[EAM (force field)] cubic TaMo7 in Im-3m: v_L (polycrystal) = 6.078 km s⁻¹, v_t (polycrystal) = 3.227 km s⁻¹, Debye temperature Θ_D from the average sound velocity = 427.4 K